First-principles data

| Crystal | Space group | Method | Remark | Result |
|---|---|---|---|---|
| In2MoO3 | P1 | r²SCAN | - | cell volume (Z = 9) 821.9 Å³ |
| Sc2GaN3 | P-3m1 | GGA-PBE | - | volume of the unit cell (Z = 1) 65.35 Å³; volume per atom 10.89 Å³ |
| CsInMo2O8 (cesium indium molybdenum oxide) | P-3m1 | r²SCAN | - | unit-cell volume 242.9 Å³; number of formula units Z 1; volume per atom 20.24 Å³ |
| Os2Al3 intermetallic | I4/mmm | r²SCAN | - | conventional cell volume (Z = 2) 136.6 Å³ |
| NbVO5 (niobium vanadium oxide) | Pnma | r2SCAN+U | - | volume of the unit cell (Z = 4) 413.8 Å³ |
| Zn3Sn intermetallic | I4/mmm | AM05 | - | unit cell volume (8 atoms) 134.0 Å³; volume per atom 16.75 Å³ |
| GeSiN2O | P21 | GGA-PBE | - | unit cell volume (10 atoms) 131.9 Å³ |
| NaSc2CuO4 (sodium scandium copper oxide) | C2/m | SevenNet-0 (machine-learned potential) | - | conventional cell volume 206.4 Å³; number of atoms in the cell 16; volume per atom 12.90 Å³ |
| Ga3Al3B2Sb8 | R3m | GGA-PBEsol | - | unit cell volume (hexagonal axes, 48 atoms) 1249 Å³; volume per atom 26.02 Å³ |
| GaGeAs | P3m1 | r2SCAN+rVV10 | - | cell volume (Z = 4) 271.1 Å³ |
| IrPdNi6Si8 (iridium palladium nickel silicide) | Pm | MACE-MPA-0 (machine-learned potential) | - | unit-cell volume (Z = 1) 204.1 Å³ |
| MoP4 (molybdenum phosphide) | C2/c | r²SCAN | - | volume of the unit cell (20 atoms) 325.8 Å³ |
| InSiP | R3m | GGA-PBEsol | - | conventional cell volume (hexagonal axes, Z = 6) 422.1 Å³ |
| Ni7Cd intermetallic | Fm-3m | PET-OMat-S (machine-learned potential) | - | unit-cell volume (32 atoms) 378.8 Å³ |
| Na6BiS2 (sodium bismuth sulfide) | P-3m1 | r2SCAN+rVV10 | - | cell volume (Z = 1) 233.9 Å³ |
| alpha-TeO2 | - | r²SCAN | - | cell volume V (Z = 4) 180.8 Å³ |
| BaMg2Bi2 intermetallic | P-3m1 | PET-MAD-S 1.6 (machine-learned potential) | - | unit-cell volume (5 atoms) 173.0 Å³ |
| MgNb3Fe8 intermetallic | P3m1 | r²SCAN | - | unit cell volume 163.7 Å³; number of atoms in the cell 12 |
| SnC5Si2 | Amm2 | HSE06 | - | cell volume (Z = 2) 208.0 Å³; volume per atom 13.00 Å³ |
| Nb11W intermetallic | Immm | PET-OMat-S (machine-learned potential) | - | volume of the conventional unit cell (Z = 2) 433.9 Å³; volume per atom 18.08 Å³ |
| CsPb2BrF4 | P-3m1 | HSE06 | - | volume of the conventional unit cell 195.5 Å³; number of formula units Z 1 |
| Zn3S2Te | Imm2 | GGA-PBEsol | - | cell volume V 261.8 Å³; number of formula units Z 2 |
| VAl intermetallic | Pmma | GGA-PBEsol | - | unit-cell volume (4 atoms) 55.75 Å³; volume per atom 13.94 Å³ |
| 1T-SnSe2 | P-3m1 | rVV10 | doubtful: it relaxed to a cell whose proportions differ from the given one's by over 8% | cell volume V 81.53 Å³; number of formula units Z 1 |